Simulation summary

Crystal & Space group & System & Functional & Remark & Result \\
\hline
Ru3 Ta1 & Imm2 & - & DFT (r2SCAN) & - & spectral extent of optical hyperbolicity 0.00 eV; average interband contribution to Im(ε) in the 800–2500 nm range 56 \\
As1 Fe2 O5 & Pnma & - & r2SCAN+U & - & magnetic moment 0.00 μB/atom \\
Bi2 Cu1 In1 O6 & Pbca & - & r2SCAN+rVV10 & - & formation energy -1.31 eV/atom \\
Ga1 Ni2 Ru1 & P4/mmm & on the lattice of FeNi2Ga & PBEsol+SOC & doubtful & magnetic moment 0.12 μB/atom \\